{"compound": "ZrTaCo4", "space_group": "F-43m", "method": "DFT-r2SCAN", "volume of the unit cell [Å³]": 320.6, "number of formula units Z": 4, "volume per atom [Å³]": 13.36}
{"compound": "RbTe", "space_group": "Pbam", "method": "SG4", "unit cell volume (8 atoms) [Å³]": 304.8}